PET-OMAD-S (machine-learned potential) gives BeMgS4 [P2_1/c, No. 14] a unit cell volume (Z = 2) of 191.8 Å³.
DFT-PBEsol predicts that VNi2Ga [Fm-3m] has a volume of the conventional unit cell of 187.5 Å³ and a number of formula units Z of 4.
DFT (LDA) predicts that AgLiTe [Pnma, No. 62] has a volume of the conventional unit cell of 245.1 Å³ and a number of formula units Z of 4.
r2SCAN+rVV10 predicts that CdMnI4 [C2/m] has a unit-cell volume of 416.9 Å³ and a number of formula units Z of 2.
SevenNet-l3i5 (machine-learned potential) gives Tl3B2Ta2NbO12 [Amm2] a unit cell volume (Z = 2) of 556.7 Å³ and a volume per atom of 13.92 Å³.
DFT-r2SCAN gives Cu2S3Zr [C2/m, No. 12] a cell volume V of 451.9 Å³ and a number of atoms in the cell of 24.
PET-MAD-S 1.6 (machine-learned potential) predicts that Au3Pd [Imm2, No. 44] has a unit cell volume of 273.1 Å³, a number of formula units Z of 4 and a volume per atom of 17.07 Å³.
rev-vdW-DF2 predicts that SnTe4W [P3m1, No. 156] has a unit-cell volume of 171.0 Å³ and a number of atoms in the cell of 6.
PBEsol+D3(BJ) predicts that AlAs3B2 [Imm2, No. 44] has a unit-cell volume (12 atoms) of 191.8 Å³.
r2SCAN+D4 gives L12 NbRh3 a unit cell volume (4 atoms) of 57.36 Å³.
r2SCAN+U predicts that RbFe2F6 [Fmmm] has a unit cell volume of 520.6 Å³ and a number of formula units Z of 4.
DFT-r2SCAN gives Na5P3Si [P2_1/c, No. 14] a unit-cell volume (Z = 4) of 750.2 Å³ and a volume per atom of 20.84 Å³.
r2SCAN+rVV10 predicts that F5Hg3OTa [Cm, No. 8] has a unit cell volume of 321.6 Å³ and a number of formula units Z of 2.
DFT-PBE gives Cr9IrPt2Sc2 [Cmcm, No. 63] a unit cell volume (Z = 4) of 806.4 Å³.
AM05 predicts that Al3InSb4 [Cm, No. 8] has a unit cell volume of 495.5 Å³ and a number of atoms in the cell of 16.
DFT-r2SCAN gives AgAu2C6LiNa2 [C2, No. 5] a volume of the conventional unit cell of 466.6 Å³ and a number of formula units Z of 2.
PET-MAD-S 1.6 (machine-learned potential) predicts that MgSb2Y2 [P4/mbm, No. 127] has a unit cell volume (10 atoms) of 268.8 Å³.
r2SCAN+rVV10 gives BaCuNaO3 [P2/m, No. 10] a conventional cell volume of 187.3 Å³ and a number of atoms in the cell of 12.
DFT-HSE06 predicts that calcium dioxide [Pna2_1, No. 33] has a unit-cell volume (Z = 4) of 150.7 Å³ and a volume per atom of 12.56 Å³.
DFT-PBE gives MgPbSSe [R3m, No. 160] a volume of the unit cell (hexagonal axes) of 286.3 Å³ and a number of formula units Z of 3.
PBE+U predicts that F13Li5V2 [C2/m, No. 12] has a volume of the unit cell (40 atoms) of 423.2 Å³.
DFT-HSE06 predicts that Ba2CaO6Ru [I4/m, No. 87] (remark: not the ground state) has a volume of the conventional unit cell (20 atoms) of 288.9 Å³.
DFT (LDA) predicts that tetrafluorogermane [I4/mmm, No. 139] (remark: doubtful: it relaxed to a cell whose proportions differ from the given one's by over 8%) has a cell volume V (Z = 2) of 107.8 Å³.
DFT-r2SCAN predicts that Au3Ba2CuSn4 [P-4m2, No. 115] has a conventional cell volume (10 atoms) of 257.0 Å³.
r2SCAN+rVV10 predicts that C13H18N6O [P-1, No. 2] has a cell volume (Z = 2) of 647.5 Å³.
DFT-PBEsol gives MoP3TaW [R3, No. 146] a unit cell volume (hexagonal axes) of 263.2 Å³ and a number of formula units Z of 3.
Stillinger-Weber (force field) gives Cd2HgS2Te [Cm] a unit-cell volume (Z = 2) of 331.4 Å³.
RPBE gives hexagonal germanium(IV) oxide a conventional cell volume (9 atoms) of 136.3 Å³.
DFT-r2SCAN gives Co2HfSc [Fm-3m, No. 225] a volume of the conventional unit cell (Z = 4) of 249.6 Å³.
PET-OMat-S (machine-learned potential) gives BiRbS2 [R-3m, No. 166] a unit-cell volume (hexagonal axes) of 352.8 Å³ and a number of atoms in the cell of 12.
vdW-DF-cx predicts that S2Se3Te3Ti4 [P3m1, No. 156] has a volume of the conventional unit cell of 268.9 Å³ and a number of atoms in the cell of 12.
MACE-MPA-0 (machine-learned potential) gives GeTaTi [I4/mmm, No. 139] a cell volume (12 atoms) of 207.7 Å³.